Calculated properties

formula, space group, system, functional, remark, result
SrNiCoF6, P-31c, -, r2SCAN+U shifted to the HSE06 gap, -, n(0) 1.48; high-frequency relative permittivity 2.18; index of refraction at 589 nm 1.48; double refraction at long wavelengths 0.012; refractive-index anisotropy at 589 nm 0.013; constringence 81
AgCuScSe3, Cmcm, -, r2SCAN+rVV10, -, average Bader charge of Ag 0.47 e; average Bader charge of Cu 0.33 e; average Bader charge of Sc 1.74 e; average Bader charge of Se -0.85 e
Hf3TaFe4, "P4/mmm, #123", -, r²SCAN, -, elastic constant C11 327 GPa; elastic constant C12 90.7 GPa; elastic constant C13 98.0 GPa; elastic constant C33 308 GPa; elastic constant C44 63.8 GPa; elastic constant C66 65.8 GPa
strontium thioaluminate, "Fddd, #70", "H interstitial defect, growth conditions most conducive to defect formation", r2SCAN with HSE06 band edges, -, E_form at the VBM (q = +1) -0.29 eV; E_form at the VBM (q = 0) 2.85 eV; E_form at the VBM (q = -1) 4.53 eV
InTi3N2, P63/mmc, -, r²SCAN, -, shear modulus 119 GPa; tensile modulus 292 GPa; Poisson's ratio 0.23; calculated density 6.25 g/cm3; bulk modulus B 179 GPa; universal elastic anisotropy index 0.06
La2YIr9, "R-3m, #166", -, r²SCAN, -, La 5d contribution to N(EF) in states per eV per La atom 0.27; La 4f contribution to N(EF) in states per eV per La atom 0.054; Y 4d contribution to N(EF) in states per eV per Y atom 0.37; Ir 5d contribution to N(EF) in states per eV per Ir atom 0.86
WMo2S6, "P3m1, #156", -, r2SCAN with spin–orbit coupling, "The undoped crystal's own electrons and holes change the coefficient by 10 μV/K or more up to 10¹⁸ per cm³ at 900 K, and the second set's often at heavier doping and lower temperature too. Those values hang on the gap, and on giving electrons and holes the same relaxation time. r2SCAN usually makes a gap too narrow. HSE06 gives these bands a gap of 1.45 eV", undoped Seebeck coefficient α at 600 K (scattering rate ∝ DOS) 659 uV/K; undoped Seebeck coefficient α at 900 K (scattering rate ∝ DOS) 478 uV/K
Ti8PdAu3, "P4/mmm, #123", -, r²SCAN, -, main component Vzz of the EFG tensor at Pd -6.63 ×10²¹ V/m²; asymmetry parameter η of the Pd EFG tensor 0.00; abs(CQ) for Pd 106 MHz; maximum palladium nuclear quadrupole resonance (NQR) frequency 31.7 MHz
Hf2Co2SbAs, I-42d, -, r²SCAN, -, net spin moment 0.0 μB/atom
Mn3STe2, "P3m1, #156", -, MACE-MPA-0 (machine-learned potential), -, bulk modulus B 36 GPa
SrPtGa2Ge, "Imm2, #44", -, r²SCAN, -, DOS at the Fermi level (SOC included) 0.34 per eV per atom
B2 PdCu, "Pm-3m, #221", "Be-on-Cu substitution, 1-in-16 replacement", r²SCAN, -, DOS near EF (about ±0.4 eV) 0.755 states/eV per atom
(10-10) MgY2Rh3 surface, "P-3m1, #164", 4.0-Å-thick slab, HSE06, -, calculated band gap 0.0 eV
NaLi2BeF6, "C2/c, #15", -, r²SCAN, -, formation energy relative to the convex hull 53 meV atom⁻¹; cohesive energy Ec 4.22 eV per atom; calculated density 2.18 g/cm3
ThPtGa, "P-62m, #189", dilute solid solution of copper, r²SCAN, it replaces Ga; with a chemical potential of -0.79 eV for the replaced atom, solution energy relative to the elemental solute 0.20 eV
Li2Sc2STe3, "C2, #5", -, r²SCAN, -, conduction-band effective mass 1.14 m_0
C8H6O2N2S4, P-1, -, r2SCAN+rVV10, -, shear modulus 6.1 GPa; tensile modulus 16.1 GPa; Poisson's ratio 0.31; calculated density 1.82 g/cm3; bulk modulus B 13.1 GPa; universal elastic anisotropy index 11
amorphous Zr83Ba17 oxide, -, -, r2SCAN+rVV10, a learned potential made the glass; this method failed its lab check; its conductivities tend to be low, Allen–Feldman (AF) thermal conductivity at room temperature 0.830 W/(m·K); Dth at room temperature 0.363 mm²/s
CsPbNiF6, "P312, #149", -, r2SCAN+U, -, energy separation to the next valence band of the same spin 1.22 eV
Li4NI, "P4/nmm, #129", -, HSE06+D3, -, lowest zone-centre optic mode frequency (negative when imaginary) -227.3 cm^-1
Y8Mg2In, "C2/m, #12", -, r²SCAN, -, elastic constant C44 27.8 GPa; elastic constant C55 21.6 GPa; elastic constant C66 32.0 GPa; elastic constant C15 -6.7 GPa; elastic constant C25 13.9 GPa; elastic constant C35 -8.2 GPa
AcAsSe, "P4/nmm, #129", -, r2SCAN+rVV10, -, cohesive energy Ec 4.92 eV per atom; calculated density 7.66 g/cm3; formation energy E_f calculated with spin–orbit coupling (SOC) -1.723 eV per atom
β-gallium sesquioxide, -, S-on-O substitution neighboring a native Ga interstitial, HSE06, S_O–Ga_i(+5) may not be converged, net spin moment at charge +5 0 μ_B
RbC2O2, C2/m, -, r²SCAN, -, lattice vibrational free energy at 50 K 102 meV atom⁻¹; lattice vibrational free energy at 100 K 99 meV atom⁻¹; lattice vibrational free energy at 200 K 84 meV atom⁻¹; lattice vibrational free energy at 298 K 64 meV atom⁻¹; lattice vibrational free energy at 600 K -31 meV atom⁻¹; lattice vibrational free energy at 1000 K -204 meV atom⁻¹